DFT (LDA) run on rhombohedral B2PSb (11-20) in R3m, 5.2 Å slab (remark: doubtful: it includes the strain energy of another functional's geometry) finished: surface energy = 1.51 J/m²
r2SCAN with HSE06 band edges run on trigonal Ba3CdTa2O9 in P-3m1, Ti_Ta, at the defect's most favorable μ limit finished: formation energy with Fermi level in mid gap = -0.46 eV